First-principles data

| Formula | Symmetry | Method | RPA formation energy minus that of the density functional [eV atom⁻¹] |
|---|---|---|---|
| iron diselenide (FeSe2) | P-421m, no. 113 | derived from r2SCAN and from the RPA on formation and cohesion (on r2SCAN's orbitals) | -0.02 |
| FePSe | P21/c | derived from r2SCAN and from the RPA on formation and cohesion (on r2SCAN's orbitals) | -0.09 |